Computed values

At the r2SCAN level, TiCo₂Pd (P4/mmm) shows an unscreened Drude ħω_p of 3.93 eV, a smallest principal Drude plasma energy ħω_p of 3.86 eV, a position of the lowest plasmon resonance of 11.11 eV, a percentage of solar radiation absorbed by an opaque slab of 40 %, a visible light transmittance of a 10 nm film of 8 % and a bandwidth of hyperbolic dispersion of 0.00 eV.
According to r2SCAN, Ta₅Ga₃ (I4/mcm) has a plasma frequency of 3.60 eV, an rms band velocity at the Fermi level of 3.89 ×10⁵ m/s, an electrical resistivity times electron MFP of 15.7 ×10⁻¹⁶ Ω m², an ω_p,min of 3.16 eV, a largest intraband plasma frequency of 3.80 eV and a ρλ product along the best axis of 13.9 ×10⁻¹⁶ Ω m².
At the PET-OMat-S (machine-learned potential) level, CrMn₂Cu (Fm3̄m) (remark: doubtful: the cell is unstable against strain in DFT) shows a Hill shear modulus of 35.36 GPa, a VRH Young's modulus of 92.36 GPa, a c11 of 89.15 GPa, a c12 of 74.41 GPa, a c44 of 85.75 GPa and a Poisson's ratio from the Hill-averaged bulk and shear moduli of 0.306.
At the r2SCAN level, DyPtAs (P6₃/mmc) shows a temperature coefficient of resistance (TCR) at 300 K of 0.35 % per K, a specific electrical resistance at 77 K of 9.4 μΩ cm, a 300 K resistivity of a 8 nm line along the most conductive of the three axes of 54 μΩ cm, a current-weighted electron mean free path at 300 K of 8.7 nm, a Drude momentum relaxation time at 300 K of 12 fs and a κ_e (Wiedemann–Franz, 300 K) of 16 W/(m·K).